Computed values

- Ti₂VPt (Ama2): r2SCAN hull distance 0.0 meV per atom, atomisation energy per atom 5.57 eV per atom, D(EF) 0.81 per eV per atom, unrenormalised electronic heat capacity coefficient 7.60 mJ/(mol K²), calculated density 9.35 g/cm³, formation energy with SOC -0.647 eV per atom
- AgNiCo4S8 (F-43m): r2SCAN hull distance 29 meV per atom, atomisation energy per atom 4.03 eV per atom, D(EF) 0.35 per eV per atom, unrenormalised electronic heat capacity coefficient 11.3 mJ/(mol K²), calculated density 5.02 g/cm³
- SrCa₂Sn₄ (C2/c): r2SCAN hull distance 73 meV per atom, atomisation energy per atom 3.33 eV per atom, D(EF) 0.20 per eV per atom, unrenormalised electronic heat capacity coefficient 3.22 mJ/(mol K²), calculated density 4.99 g/cm³, formation energy with SOC -0.615 eV per atom
- Zr₆CN (P3̄1c): r2SCAN hull distance 67 meV per atom, atomisation energy per atom 6.56 eV per atom, D(EF) 0.80 per eV per atom, unrenormalised electronic heat capacity coefficient 15.12 mJ/(mol K²), calculated density 6.36 g/cm³